Computed values

Q: What does r2SCAN give for NaLiSe (Pnma)?
A: The average on-site harmonic force constant for sodium is 34 N/m, the average on-site harmonic force constant for lithium is 43 N/m and the average on-site harmonic force constant for selenium is 72 N/m.

Task: estimate the r²SCAN+SOC result for Fe3Al2Si4 (Cmcm) (remark: The undoped crystal's own electrons and holes change the coefficient by 10 μV/K or more up to 10²¹ per cm³ at 300 K, up to 10²¹ at 600 K and up to 10²¹ at 900 K, and the second set's often at heavier doping and lower temperature too. Those values hang on the overlap, and on giving electrons and holes the same relaxation time).
Answer: intrinsic carrier concentration ni at T = 300 K 7.9e+21 cm^-3, intrinsic carrier concentration ni at T = 600 K 7.9e+21 cm^-3 and intrinsic carrier concentration ni at T = 900 K 7.8e+21 cm^-3

Task: estimate the r²SCAN+U result for SrCoO3 (strontium cobaltite) (Pna2_1).
Answer: average electron effective mass 21.00 mₑ

Q: What does r2SCAN give for TiPdAl (P6_3/mmc)?
A: The theoretical band gap is 0.00 eV.

Task: estimate the r²SCAN+rVV10 result for AuNb2Te4 (P3m1).
Answer: reflectance dip wavelength 450 nm and reflectance at the dip 38 %

Q: What does r2SCAN give for TaNbMn2 (P4/mmm)?
A: The phonon energy at which the cumulative resistivity at 77 K reaches 50% of its total is 18 meV.

Q: What does PBEsol give for Rb2FeBr4 (I4/mmm) (remark: not the ground state)?
A: The mean atomic volume is 31.7 Å³ per atom.

Task: estimate the r²SCAN+rVV10 result for R-3m Sb(0001) on Fm-3m NbN(100).
Answer: work of interfacial separation 0.78 J m⁻², smallest cross-interface atomic separation 2.89 angstrom and Φ(Sb) − Φ(NbN) 1.17 eV

Q: What does r2SCAN give for Ag3(PO4)2 (P1)?
A: The heat of formation is -1.30 eV/atom.

Q: What does r2SCAN give for SrCu2SiS3Se (P1) ((001) in-plane biaxial strain of +1.6%, no out-of-plane cell relaxation)?
A: The minimum optical phonon frequency ω_min at the Γ point (imaginary modes negative) is 49.82 1/cm, the relative permittivity εr (electronic contribution, averaged over directions) is 5.866 and the long-wavelength refractive index n∞ averaged over polarisation directions is 2.422.

Task: estimate the r2SCAN result for CeAgPa2O8 (F222).
Answer: mean net atomic charge of Ag from Bader analysis 1.06 e, mean net atomic charge of Ce from Bader analysis 2.42 e, mean net atomic charge of Pa from Bader analysis 2.99 e and mean net atomic charge of O from Bader analysis -1.18 e

Q: What does HSE06+SOC give for Ge0.9375Sn0.0625/Si0.5Ge0.4375Sn0.0625 on Si0.25Ge0.75(001)?
A: The conduction band step from Ge0.9375Sn0.0625 to Si0.5Ge0.4375Sn0.0625 is -0.140 eV, the valence band step from Si0.5Ge0.4375Sn0.0625 to Ge0.9375Sn0.0625 is 0.515 eV, the theoretical energy gap of Ge0.9375Sn0.0625 is 0.521 eV and the theoretical energy gap of Si0.5Ge0.4375Sn0.0625 is 0.896 eV.

Task: estimate the HSE06 result for cubic sodium tetraselenophosphate (I-43m).
Answer: theoretical smallest direct band-gap energy Eg,dir 2.09 eV and theoretical band gap with SOC 2.03 eV

Q: What does HSE06 give for RuOF2 (Immm)?
A: The largest unsigned sphere-projected magnetic moment among ruthenium sites is 0.78 μB.

Q: What does HSE06 give for a V_Mo center in Nb2MoO8 (P1)?
A: The (+/2+) level relative to the valence band maximum is 0.10 eV, the (+/2+) level's depth below the conduction band minimum is 3.20 eV, the (2-/-) level relative to the valence band maximum is 1.65 eV, the (2-/-) level's depth below the conduction band minimum is 1.65 eV, the (6-/2-) level relative to the valence band maximum is 2.69 eV and the (6-/2-) level's depth below the conduction band minimum is 0.61 eV.

Q: What does r2SCAN give for the (103) surface of HfCuGe2 (P4/nmm)?
A: The specific surface energy is 1.53 J m⁻².